Computed values

Mo3W2Ta3 (Immm) by GGA-PBEsol → cell volume V (16 atoms) 258.6 Å³
Nb4Li3NaN8 (R-3m) by MACE-MPA-0 (machine-learned potential) → cell volume V (hexagonal axes, 48 atoms) 535.4 Å³, volume per atom 11.15 Å³